Formula & Symmetry & Theory & Result \\
\hline
Ba(BF4)2 & C2/m & r²SCAN & principal component of the electric field gradient at the barium site 9.49 ×10²¹ V/m²; EFG asymmetry parameter η at the Ba site 0.79; Ba quadrupolar coupling constant C_Q (absolute value) 54.2 MHz; highest zero-field quadrupole resonance frequency of the Ba nuclei 29.8 MHz; principal component of the electric field gradient at the boron site 0.171 ×10²¹ V/m²; EFG asymmetry parameter η at the B site 0.85 \\
Ti₆CrIr₅ & #65 & r²SCAN & principal component of the electric field gradient at the chromium site 2.84 ×10²¹ V/m²; EFG asymmetry parameter η at the Cr site 0.10; Cr quadrupolar coupling constant C_Q (absolute value) 10.3 MHz; highest zero-field quadrupole resonance frequency of the Cr nuclei 5.16 MHz \\
La₄Br₅Cl & #12 & r2SCAN+rVV10 & principal component of the electric field gradient at the chlorine site -0.95 ×10²¹ V/m²; EFG asymmetry parameter η at the Cl site 0.87; Cl quadrupolar coupling constant C_Q (absolute value) 1.88 MHz; highest zero-field quadrupole resonance frequency of the Cl nuclei 1.05 MHz \\
La₅Rh₂Ga & #140 & r²SCAN & principal component of the electric field gradient at the rhodium site -4.84 ×10²¹ V/m²; EFG asymmetry parameter η at the Rh site 0.64; principal component of the electric field gradient at the gallium site -1.99 ×10²¹ V/m²; EFG asymmetry parameter η at the Ga site 0.00; Ga quadrupolar coupling constant C_Q (absolute value) 8.21 MHz; highest zero-field quadrupole resonance frequency of the Ga nuclei 4.11 MHz \\
La₂Pt₆Ge & #12 & r²SCAN & principal component of the electric field gradient at the germanium site -6.34 ×10²¹ V/m²; EFG asymmetry parameter η at the Ge site 0.15 \\
RhPd₂Al₃ & #123 & r²SCAN & principal component of the electric field gradient at the rhodium site 0.85 ×10²¹ V/m²; EFG asymmetry parameter η at the Rh site 0.00; principal component of the electric field gradient at the palladium site 1.45 ×10²¹ V/m²; EFG asymmetry parameter η at the Pd site 0.00; Pd quadrupolar coupling constant C_Q (absolute value) 23.1 MHz; highest zero-field quadrupole resonance frequency of the Pd nuclei 6.92 MHz \\
TaNi4Al3 & R-3m & r²SCAN & principal component of the electric field gradient at the tantalum site -9.52 ×10²¹ V/m²; EFG asymmetry parameter η at the Ta site 0.00; Ta quadrupolar coupling constant C_Q (absolute value) 730 MHz; highest zero-field quadrupole resonance frequency of the Ta nuclei 156 MHz \\
Ti₄Zn₃In & #123 & r²SCAN & principal component of the electric field gradient at the titanium site 1.37 ×10²¹ V/m²; EFG asymmetry parameter η at the Ti site 0.22; Ti quadrupolar coupling constant C_Q (absolute value) 8.19 MHz; highest zero-field quadrupole resonance frequency of the Ti nuclei 1.75 MHz; principal component of the electric field gradient at the indium site -13.3 ×10²¹ V/m²; EFG asymmetry parameter η at the In site 0.00 \\
MgZn₂Mn₃O₈ & #1 & r2SCAN+U & principal component of the electric field gradient at the magnesium site 1.36 ×10²¹ V/m²; EFG asymmetry parameter η at the Mg site 0.55; Mg quadrupolar coupling constant C_Q (absolute value) 6.53 MHz; highest zero-field quadrupole resonance frequency of the Mg nuclei 1.86 MHz \\
KAg₂PSe₃S & #8 & r2SCAN+rVV10 & principal component of the electric field gradient at the phosphorus site 0.64 ×10²¹ V/m²; EFG asymmetry parameter η at the P site 0.36; principal component of the electric field gradient at the sulfur site 18.3 ×10²¹ V/m²; EFG asymmetry parameter η at the S site 0.50; S quadrupolar coupling constant C_Q (absolute value) 30.7 MHz; highest zero-field quadrupole resonance frequency of the S nuclei 16.0 MHz \\
Sc6GeSe5 & C2/m & r²SCAN & principal component of the electric field gradient at the germanium site 0.25 ×10²¹ V/m²; EFG asymmetry parameter η at the Ge site 0.86; Ge quadrupolar coupling constant C_Q (absolute value) 1.16 MHz; highest zero-field quadrupole resonance frequency of the Ge nuclei 0.182 MHz \\
Zr₃Cu₄P₂ & #189 & r²SCAN & principal component of the electric field gradient at the zirconium site 2.01 ×10²¹ V/m²; EFG asymmetry parameter η at the Zr site 0.66; Zr quadrupolar coupling constant C_Q (absolute value) 8.57 MHz; highest zero-field quadrupole resonance frequency of the Zr nuclei 2.40 MHz; principal component of the electric field gradient at the phosphorus site -2.58 ×10²¹ V/m²; EFG asymmetry parameter η at the P site 0.00 \\
C₂H₃CuN₄S & #14 & r2SCAN+rVV10 & principal component of the electric field gradient at the copper site -3.60 ×10²¹ V/m²; EFG asymmetry parameter η at the Cu site 0.74; Cu quadrupolar coupling constant C_Q (absolute value) 19.1 MHz; highest zero-field quadrupole resonance frequency of the Cu nuclei 10.4 MHz; principal component of the electric field gradient at the sulfur site 22.0 ×10²¹ V/m²; EFG asymmetry parameter η at the S site 0.27 \\
YRhPt & Imma & r²SCAN & principal component of the electric field gradient at the yttrium site -0.23 ×10²¹ V/m²; principal component of the electric field gradient at the rhodium site -6.90 ×10²¹ V/m²; EFG asymmetry parameter η at the Rh site 0.24 \\
BaLuCuTe₂Se & #63 & r2SCAN+rVV10 & principal component of the electric field gradient at the barium site 1.29 ×10²¹ V/m²; EFG asymmetry parameter η at the Ba site 0.13; Ba quadrupolar coupling constant C_Q (absolute value) 7.35 MHz; highest zero-field quadrupole resonance frequency of the Ba nuclei 3.68 MHz; principal component of the electric field gradient at the lutetium site -1.73 ×10²¹ V/m²; EFG asymmetry parameter η at the Lu site 0.11 \\
Rh₃ZnIn₃ & #166 & r²SCAN & principal component of the electric field gradient at the indium site 16.0 ×10²¹ V/m²; EFG asymmetry parameter η at the In site 0.04; In quadrupolar coupling constant C_Q (absolute value) 299 MHz; highest zero-field quadrupole resonance frequency of the In nuclei 49.9 MHz \\